Q: What does HSE06 give for NiSnSb₂ (P3m1)?
A: The density of states within about 0.4 eV of the Fermi energy is 0.374 states/eV per atom.

Q: What does r2SCAN give for LaPtAsO₆ (P312) (in the LaPtSbO₆ lattice)?
A: The lowest q = 0 optical phonon frequency ν_opt (minus sign if imaginary) is 99.12 1/cm, the direction-averaged optical dielectric constant is 4.828, the static refractive index n(0) averaged over directions is 2.197 and the birefringence (n_e − n_o) is -0.309.

Task: estimate the r2SCAN result for CaLaAg2 (Fm-3m).
Answer: CIE L* 71, CIELAB a* (+ red, − green) -2, b* coordinate in CIELAB colour space -4 and C* value in CIELAB color space 4

Q: What does r2SCAN give for Li2AcInO4 (I-42m)?
A: The E_above_hull is 57 meV per atom, the cohesive energy per atom is 4.98 eV atom⁻¹, the mass per unit volume is 6.61 g cm⁻³ and the formation energy E_f calculated with spin–orbit coupling (SOC) is -2.428 eV atom⁻¹.